Calculated properties

When a substitutional N impurity at the O site in Ba1 C1 F2 O3 Zn1 (P63/m) (growth conditions most conducive to defect formation) is calculated with r²SCAN with HSE06 band edges (remark: further charges may be stable), the midgap formation energy is 2.30 eV.